Computed values

Calculations on 2H-MoSeS (P6$_3$mc, no. 186) with r2SCAN+rVV10 yield a total spin moment of 0.00 μB per formula unit.
Calculations on Mg$_2$MnRuAl$_2$ (Cmmm, no. 65) with PBEsol+SOC (remark: another spin order may be lower) yield a total spin moment of 2.67 μB per formula unit.
With r2SCAN, we obtain for TlZrF$_5$ (P2$_1$/c, no. 14) a total spin moment of 0.00 μB per formula unit.
Calculations on gamma-MnS (P6$_3$mc, no. 186) with HSE12s (remark: not the ground state) yield a total spin moment of 5.00 μB per formula unit.
Calculations on Tl2MoCl2F4 (C2/m) with r2SCAN+U yield a total spin moment of 0.00 μB per formula unit.
Calculations on MgCo$_2$Al$_6$O$_{12}$ (I4$_1$/amd, no. 141) with r2SCAN+U+rVV10 yield a total spin moment of 0.00 μB per formula unit.
Calculations on Hg$_2$SbF$_6$ (C2/m, no. 12) with r2SCAN+D4 yield a total spin moment of 0.00 μB per formula unit.
Calculations on ZrCo$_2$Cu (P4/mmm, no. 123) with r2SCAN yield a total spin moment of 0.82 μB per formula unit.
With PBE, we obtain for NaSmTe$_2$ (Fd-3m, no. 227) (remark: 4f moments left out) a total spin moment of 0.00 μB per formula unit.
Calculations on K$_2$Zn(CO$_3$)$_2$ (R-3m, no. 166) with r2SCAN yield a total spin moment of 0.00 μB per formula unit.
With HSE06, we obtain for MgGa$_2$SiN$_4$ (I-42m, no. 121) a total spin moment of 0.00 μB per formula unit.
Calculations on CaMnC2O6 (R-3) with r2SCAN (remark: other calculations of this phase find no net moment) yield a total spin moment of 5.0 μB per formula unit.